Computed values

cubic LaMn4As12 in Im-3, cubic / r2SCAN / states at the Fermi level per eV per atom of its element (La 5d): 0.42 / states at the Fermi level per eV per atom of its element (La 4f): 0.12 / states at the Fermi level per eV per atom of its element (Mn 3d): 0.66 / states at the Fermi level per eV per atom of its element (As 4s): 0.039 / states at the Fermi level per eV per atom of its element (As 4p): 0.24
PuAl2 in Fd-3m / r2SCAN / states at the Fermi level per eV per atom of its element (Pu 6d): 0.75 / states at the Fermi level per eV per atom of its element (Pu 5f): 0.60 / states at the Fermi level per eV per atom of its element (Al 3p): 0.20